Calculated properties

8H-SiC [P63mc, no. 186]
functional: PET-MAD-S 1.6 (machine-learned potential)
cell volume (Z = 8): 165.6 Å³
volume per atom: 10.35 Å³